First-principles data

## LaCu2SiP (I4mm, No. 107)
r2SCAN results
energy above hull: 62 meV/atom
cohesive energy: 4.67 eV/atom
states at Fermi level: 0.20 per eV per atom
unenhanced Sommerfeld coefficient: 2.35 mJ/(mol K²)
density: 6.45 g/cm³

## ordered CuIn0.5Al0.5O2 (P2/m, No. 10)
r2SCAN results
mean linear thermal expansion coefficient at 300 K: 5.227 10⁻⁶/K
mean Grüneisen parameter at 300 K: 0.904
heat capacity at constant pressure at 300 K: 76.36 J/(mol K)
entropy at 298.15 K: 82.00 J/(mol K)

## Lu15ScO24 (C2)
r2SCAN results
vibrational entropy (50 K): 64 J/(mol K)
vibrational entropy (100 K): 232 J/(mol K)
vibrational entropy (200 K): 576 J/(mol K)
vibrational entropy (298 K): 868 J/(mol K)
vibrational entropy (600 K): 1484 J/(mol K)
vibrational entropy (1000 K): 1976 J/(mol K)

## SiSeS (P21/c, No. 14), temperature: 20
self-consistent phonons (a learned potential corrected by r²SCAN+rVV10, on DFT's structure as the potential relaxed it when warm) results
vibrational entropy at 20 K by SCPH in a potential corrected to r2SCAN: 1.5 J/(mol K)

## chalcopyrite ZnSiN2
r²SCAN, harmonic, at constant volume results
harmonic heat capacity at 298 K by r2SCAN: 62.4 J/(mol K)

## Al4CON2 (I-42m, No. 121)
r2SCAN results
isochoric heat capacity (50 K): 4.0 J/(mol K)
isochoric heat capacity (100 K): 26.4 J/(mol K)
isochoric heat capacity (200 K): 84.0 J/(mol K)
isochoric heat capacity (298 K): 124.8 J/(mol K)
isochoric heat capacity (600 K): 174.4 J/(mol K)
isochoric heat capacity (1000 K): 189.6 J/(mol K)

## AgAlSiO4 (I-4, No. 82)
r2SCAN results
vibrational entropy (50 K): 15.4 J/(mol K)
vibrational entropy (100 K): 42.7 J/(mol K)
vibrational entropy (200 K): 93.1 J/(mol K)
vibrational entropy (298 K): 135.1 J/(mol K)
vibrational entropy (600 K): 231.0 J/(mol K)
vibrational entropy (1000 K): 312.9 J/(mol K)

## YTiSbO6 (P-31c, No. 163)
r2SCAN results
vibrational entropy (50 K): 9.0 J/(mol K)
vibrational entropy (100 K): 36.0 J/(mol K)
vibrational entropy (200 K): 100.8 J/(mol K)
vibrational entropy (298 K): 160.2 J/(mol K)
vibrational entropy (600 K): 293.4 J/(mol K)
vibrational entropy (1000 K): 402.3 J/(mol K)

## Sr3Au2Zn (Pnma, No. 62)
r2SCAN results
energy above hull: 4 meV/atom
cohesive energy: 2.90 eV/atom
states at Fermi level: 0.56 per eV per atom
unenhanced Sommerfeld coefficient: 7.92 mJ/(mol K²)
density: 6.58 g/cm³
formation energy with spin-orbit coupling: -0.627 eV/atom

## La2NiRu (P21/m, No. 11)
r2SCAN results
energy above hull: 44 meV/atom
cohesive energy: 4.95 eV/atom
states at Fermi level: 0.38 per eV per atom
unenhanced Sommerfeld coefficient: 3.64 mJ/(mol K²)
density: 7.85 g/cm³

## Gd4SiCl6 (Pbam)
r²SCAN+rVV10 results
energy above hull: 12 meV/atom
cohesive energy: 4.86 eV/atom
states at Fermi level: 0.24 per eV per atom
unenhanced Sommerfeld coefficient: 6.2 mJ/(mol K²)
density: 4.25 g/cm³

## orthorhombic GdTiO3
PBEsol+DMFT results
electronic heat capacity coefficient γ: 23.105 mJ/(mol K²)

## VMnCo2 (Fm-3m, No. 225)
r2SCAN results
energy above hull: 0.0 meV/atom
cohesive energy: 4.55 eV/atom
states at Fermi level: 0.66 per eV per atom
unenhanced Sommerfeld coefficient: 6.20 mJ/(mol K²)
density: 7.83 g/cm³

## Pd2AuIn (P4/mmm)
PBEsol+DMFT results
electronic heat capacity coefficient γ: 1.712 mJ/(mol K²)

## Pb2HgO2Cl2 (C2/m, No. 12)
r²SCAN+rVV10 results
vibrational entropy (50 K): 53.9 J/(mol K)
vibrational entropy (100 K): 120.4 J/(mol K)
vibrational entropy (200 K): 212.1 J/(mol K)
vibrational entropy (298 K): 273.0 J/(mol K)
vibrational entropy (600 K): 389.2 J/(mol K)
vibrational entropy (1000 K): 476.7 J/(mol K)

## MnCoSi2 (P21)
r2SCAN results
energy above hull: 51 meV/atom
cohesive energy: 4.69 eV/atom
states at Fermi level: 0.30 per eV per atom
unenhanced Sommerfeld coefficient: 2.84 mJ/(mol K²)
density: 6.35 g/cm³